Calculated properties

According to r2SCAN+rVV10, Ba(OH)Br·2H2O (P4/nmm) has a bulk over shear modulus of 2.17, a longitudinal sound speed of 3.64 km/s, a transverse sound speed of 1.94 km/s, a mean sound speed of 2.17 km/s, a Debye temperature of 282 K and a minimum lattice thermal conductivity of 0.80 W/(m K).